Simulation summary

r²SCAN predicts that RhScGe [Ima2] has a PDOS(EF) of scandium 3d orbitals per eV per atom of Sc of 0.50, a PDOS(EF) of rhodium 4d orbitals per eV per atom of Rh of 0.47, a PDOS(EF) of germanium 4s orbitals per eV per atom of Ge of 0.022 and a PDOS(EF) of germanium 4p orbitals per eV per atom of Ge of 0.26.
r²SCAN predicts that InNb3Ti4 [P4/mmm] has a PDOS(EF) of titanium 3d orbitals per eV per atom of Ti of 0.97, a PDOS(EF) of niobium 4d orbitals per eV per atom of Nb of 1.01, a PDOS(EF) of indium 5s orbitals per eV per atom of In of 0.038 and a PDOS(EF) of indium 5p orbitals per eV per atom of In of 0.29.
r²SCAN gives TiZr2HfN4 [P2/m] a PDOS(EF) of hafnium 5d orbitals per eV per atom of Hf of 0.32, a PDOS(EF) of zirconium 4d orbitals per eV per atom of Zr of 0.48, a PDOS(EF) of titanium 3d orbitals per eV per atom of Ti of 1.02 and a PDOS(EF) of nitrogen 2p orbitals per eV per atom of N of 0.11.
r²SCAN predicts that CuPdNi2 [P4/mmm] has a PDOS(EF) of nickel 3d orbitals per eV per atom of Ni of 1.01, a PDOS(EF) of palladium 4d orbitals per eV per atom of Pd of 0.32 and a PDOS(EF) of copper 3d orbitals per eV per atom of Cu of 0.20.
r²SCAN gives Ga3Sc [R-3m] a PDOS(EF) of scandium 3d orbitals per eV per atom of Sc of 0.40, a PDOS(EF) of gallium 4s orbitals per eV per atom of Ga of 0.045 and a PDOS(EF) of gallium 4p orbitals per eV per atom of Ga of 0.16.
r²SCAN predicts that Pd4Au3Sb [I4/mmm] has a PDOS(EF) of palladium 4d orbitals per eV per atom of Pd of 0.28, a PDOS(EF) of gold 5d orbitals per eV per atom of Au of 0.10, a PDOS(EF) of antimony 5s orbitals per eV per atom of Sb of 0.10 and a PDOS(EF) of antimony 5p orbitals per eV per atom of Sb of 0.48.
r²SCAN predicts that Cu4PdCa2As3 [P-4m2] has a PDOS(EF) of calcium 3d orbitals per eV per atom of Ca of 0.12, a PDOS(EF) of palladium 4d orbitals per eV per atom of Pd of 0.20, a PDOS(EF) of copper 3d orbitals per eV per atom of Cu of 0.13, a PDOS(EF) of arsenic 4s orbitals per eV per atom of As of 0.013 and a PDOS(EF) of arsenic 4p orbitals per eV per atom of As of 0.35.
r²SCAN gives Ir3V2Mg [P4/mmm] a PDOS(EF) of vanadium 3d orbitals per eV per atom of V of 0.95 and a PDOS(EF) of iridium 5d orbitals per eV per atom of Ir of 0.34.
r²SCAN predicts that Y2ZnIn2 [Amm2] has a PDOS(EF) of yttrium 4d orbitals per eV per atom of Y of 1.03, a PDOS(EF) of zinc 3d orbitals per eV per atom of Zn of 0.014, a PDOS(EF) of indium 5s orbitals per eV per atom of In of 0.017 and a PDOS(EF) of indium 5p orbitals per eV per atom of In of 0.33.
r²SCAN gives MgHf2Nb3N6 [C2/m] a PDOS(EF) of hafnium 5d orbitals per eV per atom of Hf of 0.16, a PDOS(EF) of niobium 4d orbitals per eV per atom of Nb of 0.90 and a PDOS(EF) of nitrogen 2p orbitals per eV per atom of N of 0.13.
r²SCAN gives Ir2Ga [P2/m] a PDOS(EF) of iridium 5d orbitals per eV per atom of Ir of 0.55, a PDOS(EF) of gallium 4s orbitals per eV per atom of Ga of 0.037 and a PDOS(EF) of gallium 4p orbitals per eV per atom of Ga of 0.11.
r²SCAN gives Zr2Rh12P7 [P-3] a PDOS(EF) of zirconium 4d orbitals per eV per atom of Zr of 0.78, a PDOS(EF) of rhodium 4d orbitals per eV per atom of Rh of 0.78 and a PDOS(EF) of phosphorus 3p orbitals per eV per atom of P of 0.26.
r²SCAN predicts that Ni7Ge4 [Imm2] has a PDOS(EF) of nickel 3d orbitals per eV per atom of Ni of 0.59, a PDOS(EF) of germanium 4s orbitals per eV per atom of Ge of 0.036 and a PDOS(EF) of germanium 4p orbitals per eV per atom of Ge of 0.28.
r²SCAN predicts that Cr2NdSi2 [I4/mmm] has a PDOS(EF) of neodymium 5d orbitals per eV per atom of Nd of 0.44, a PDOS(EF) of chromium 3d orbitals per eV per atom of Cr of 0.52 and a PDOS(EF) of silicon 3p orbitals per eV per atom of Si of 0.22.
r²SCAN gives Ni5Fe2 [C2/c] a PDOS(EF) of iron 3d orbitals per eV per atom of Fe of 0.67 and a PDOS(EF) of nickel 3d orbitals per eV per atom of Ni of 0.81.
r2SCAN+rVV10 predicts that Zr4BiTe3 [Pmmn] has a PDOS(EF) of bismuth 6s orbitals per eV per atom of Bi of 0.011, a PDOS(EF) of bismuth 6p orbitals per eV per atom of Bi of 0.13, a PDOS(EF) of zirconium 4d orbitals per eV per atom of Zr of 1.00, a PDOS(EF) of tellurium 5s orbitals per eV per atom of Te of 0.007 and a PDOS(EF) of tellurium 5p orbitals per eV per atom of Te of 0.098.